First-principles data

tetragonal RhCu3Be4 [P4/mmm] / r²SCAN / unit cell volume (8 atoms) 78.88 Å³
TlPbTe2Cl2 [P21/m] / r2SCAN+rVV10 / unit cell volume 356.5 Å³ / number of formula units Z 2
LiSbO3 [C2/m] / r²SCAN / unit cell volume 232.0 Å³ / number of atoms in the cell 20
orthorhombic HoTi2Al [Cmcm] / r²SCAN / unit-cell volume (16 atoms) 336.0 Å³
CoSi2 [I4/mcm] / AM05 / unit-cell volume 141.1 Å³ / number of atoms in the cell 12
hexagonal Co3Pt [P-6m2] / r²SCAN / volume of the unit cell (4 atoms) 48.84 Å³ / volume per atom 12.21 Å³
ScTi2VRu8Ge3As [P4/mmm] / r²SCAN / unit cell volume 221.9 Å³ / number of formula units Z 1 / volume per atom 13.87 Å³
BaSrPtGe [R3m] / r2SCAN+rVV10 / volume of the conventional unit cell (hexagonal axes, 12 atoms) 427.8 Å³